Simulation summary

Crystal  Space group  Method  Result
Ca6SnPbNF  #216  B3PW91  volume of the unit cell (40 atoms) 956.5 Å³
alpha-NaFeO2-type SrHfN2  #166  DFT-LDA  unit-cell volume (hexagonal axes) 163.9 Å³; number of formula units Z 3
Ag2Pb2Te3  R-3m  r2SCAN+rVV10  unit cell volume (hexagonal axes, Z = 3) 624.8 Å³
MgHgTe2  #115  r2SCAN+rVV10  unit cell volume 136.1 Å³; number of atoms in the cell 4
Cd2Hg2SeTe3  #156  Stillinger-Weber (force field)  unit cell volume 258.7 Å³; number of formula units Z 1
SrThBr6  #148  PET-OMat-S+D3(BJ) (machine-learned potential)  volume of the unit cell (hexagonal axes, 24 atoms) 870.0 Å³
Li2MgBr4  #65  HSE  volume of the conventional unit cell (Z = 2) 333.4 Å³
Ni3RuSb3  #63  r2SCAN+rVV10  volume of the conventional unit cell 2300 Å³; number of atoms in the cell 140
Ti2Os3RuSi2  Pn-3m  r²SCAN  unit cell volume 215.9 Å³; number of formula units Z 2
LaGaO3 (lanthanum gallate)  #74  PBE+D3  unit cell volume (Z = 4) 241.9 Å³; volume per atom 12.09 Å³
VRu2Si  #123  PET-MAD-S 1.6 (machine-learned potential)  volume of the conventional unit cell 51.34 Å³; number of formula units Z 1; volume per atom 12.83 Å³
Ag6SbPS6  R3  rSCAN  volume of the conventional unit cell (hexagonal axes, Z = 3) 922.2 Å³; volume per atom 21.96 Å³
LaFeSi2  #63  GGA-PBEsol  conventional cell volume (16 atoms) 280.0 Å³
DyNi2Ge2  #139  r²SCAN  conventional cell volume 158.0 Å³; number of atoms in the cell 10
Pb2SnS2Te  #164  PET-OMat-S (machine-learned potential)  conventional cell volume 173.3 Å³; number of formula units Z 1
GaZrTe  #139  r²SCAN  unit cell volume 260.6 Å³; number of atoms in the cell 12
BN (boron nitride)  #216  vdW-DF-cx  unit cell volume 47.44 Å³; number of atoms in the cell 8; volume per atom 5.930 Å³
Au7Ag2In2  C2/m  GGA-PBEsol  volume of the unit cell (22 atoms) 411.0 Å³
Sr4Ca2Mn2TiGe3O18  #147  r²SCAN  unit cell volume (Z = 1) 327.9 Å³
GaAl7  #166  DFT-LDA  unit cell volume (hexagonal axes) 381.9 Å³; number of formula units Z 3
1T-NbSe2  P-3m1  r2SCAN+rVV10  volume of the conventional unit cell (Z = 1) 66.09 Å³
Al5GaP2As4  #5  GFN1-xTB (tight binding)  unit cell volume (Z = 2) 409.0 Å³
NbHfPt2S8  C2/m  rVV10  unit cell volume 490.1 Å³; number of atoms in the cell 24
NbRuSe4  #10  r2SCAN+rVV10  unit-cell volume 126.5 Å³; number of atoms in the cell 6
Cs3FeCo2F9  #194  PBE+U  cell volume (30 atoms) 500.1 Å³
Zr3AlN  Pm-3m  r²SCAN  volume of the unit cell (Z = 1) 88.45 Å³
CsRbZrF6  #156  PET-MAD-S 1.6 (machine-learned potential)  unit cell volume (9 atoms) 166.2 Å³; volume per atom 18.47 Å³
In11S16  #115  r2SCAN+rVV10  conventional cell volume (27 atoms) 635.3 Å³
LiIrSn2O6  #146  vdW-DF3-opt1  unit cell volume (hexagonal axes, 30 atoms) 342.9 Å³
Ag2In2Si  #8  PET-OMAD-S (machine-learned potential)  cell volume V (10 atoms) 196.5 Å³
HfCr6Ga6  #44  r²SCAN  volume of the conventional unit cell 403.0 Å³; number of atoms in the cell 26
SnSi5  #36  DFT-LDA  unit cell volume (24 atoms) 550.1 Å³